When NbMoSe₄ (P-6m2) is calculated with PBE+D3(BJ), the volume of the conventional unit cell is 122.5 Å³ and the number of atoms in the cell is 6.
When ZrB₁₂ (Fm-3m) is calculated with PET-MAD-S 1.6 (machine-learned potential), the unit cell volume is 405.3 Å³, the number of formula units Z is 4 and the volume per atom is 7.794 Å³.
We ran GGA-PBEsol on GeSc₂Se₂Te₂ (Imm2) and found that its unit cell volume (Z = 2) is 355.7 Å³.
When Bi2O3 (P63mc) is calculated with r2SCANh, the cell volume (Z = 4) is 302.4 Å³.
We ran Stillinger-Weber (force field) on Hg₂STe (P3m1) and found that its cell volume is 116.1 Å³, its number of formula units Z is 1 and its volume per atom is 29.02 Å³.
We ran r²SCAN on CaPt₅ (P6/mmm) and found that its cell volume V (6 atoms) is 108.8 Å³.
When Rh₄PtNi (Pm) is calculated with GGA-PBEsol, the unit cell volume is 160.7 Å³ and the number of atoms in the cell is 12.
We ran r²SCAN on Sr2ZnBi2 (Pmmn) and found that its conventional cell volume is 338.9 Å³, its number of atoms in the cell is 10 and its volume per atom is 33.89 Å³.
We ran GFN1-xTB (tight binding) on rock-salt GaN (Fm-3m) and found that its unit-cell volume (8 atoms) is 88.20 Å³.
When MgGeO₂ (P4mm) is calculated with rev-vdW-DF2, the unit cell volume (4 atoms) is 62.16 Å³.
We ran r2SCAN+rVV10 on AgMn2AlTe4 (I-4) and found that its unit cell volume is 488.2 Å³ and its number of atoms in the cell is 16.
We ran SevenNet-l3i5 (machine-learned potential) on BaAl₂TiO₆ (P4/mmm) and found that its cell volume V (10 atoms) is 104.7 Å³.
We ran r²SCAN on Co2Ag3Cu3 (C2/m) and found that its cell volume (Z = 2) is 219.3 Å³ and its volume per atom is 13.71 Å³.
We ran rigid-ion Morse (force field) on SrSc₂SnO₆ (R32) and found that its unit cell volume (hexagonal axes) is 384.0 Å³ and its number of atoms in the cell is 30.
When In4N3As (Pmm2) is calculated with GFN1-xTB (tight binding), the unit-cell volume (8 atoms) is 152.9 Å³.
We ran rVV10 on W₂Re₂SSe₇ (Pm) and found that its unit-cell volume is 250.8 Å³ and its number of formula units Z is 1.
When Ga₃P₂As (P3m1) is calculated with GGA-PBEsol, the conventional cell volume (6 atoms) is 125.5 Å³ and the volume per atom is 20.91 Å³.
We ran PET-OMat-S (machine-learned potential) on Na2Au2Ba2TeSe3 (P1) and found that its unit cell volume is 324.2 Å³ and its number of formula units Z is 1.
We ran HSE on antifluorite Mg₂C and found that its volume of the conventional unit cell is 158.4 Å³, its number of formula units Z is 4 and its volume per atom is 13.20 Å³.
We ran rev-vdW-DF2 on Lu₂S₃ (R-3m) and found that its volume of the unit cell (hexagonal axes) is 354.3 Å³ and its number of formula units Z is 3.
We ran GGA-PBEsol on Au4Zn2Al (I4/mmm) and found that its unit cell volume (Z = 2) is 234.4 Å³.
When C14 NbMn₂ is calculated with HSEsol, the unit cell volume is 188.2 Å³ and the number of formula units Z is 4.
We ran r2SCAN+rVV10 on MgC₂ (P4₂/mnm) and found that its cell volume V (6 atoms) is 75.84 Å³.
When Zn₃V₂O₈ (R-3m) is calculated with HISS, the unit cell volume (hexagonal axes) is 427.6 Å³, the number of formula units Z is 3 and the volume per atom is 10.97 Å³.
When ReNi₄ (I4/m) is calculated with r²SCAN, the volume of the unit cell (10 atoms) is 111.6 Å³ and the volume per atom is 11.16 Å³.
When ScHfWReC4 (P3m1) is calculated with r²SCAN, the cell volume is 87.92 Å³, the number of atoms in the cell is 8 and the volume per atom is 10.99 Å³.
When TlSeS (P21/c) is calculated with PET-MAD-S 1.6 (machine-learned potential), the unit cell volume is 352.0 Å³, the number of atoms in the cell is 12 and the volume per atom is 29.33 Å³.
We ran r²SCAN on Cu₂O (Pn-3m) and found that its unit cell volume is 76.55 Å³ and its number of formula units Z is 2.
We ran SCAN+rVV10 on NbMoSi₄ (P4/mmm) and found that its conventional cell volume is 83.31 Å³, its number of atoms in the cell is 6 and its volume per atom is 13.88 Å³.
When K₄ScPu₃Te₈ (R-3m) is calculated with r2SCAN+rVV10, the unit cell volume (hexagonal axes, Z = 3) is 1701 Å³.
When Cu₄AuZn₈ (I4/mmm) is calculated with r²SCAN, the unit cell volume is 354.9 Å³ and the number of atoms in the cell is 26.
We ran GGA-PBE on MgNiO₂ (Fd-3m) and found that its volume of the conventional unit cell (Z = 16) is 607.2 Å³ and its volume per atom is 9.487 Å³.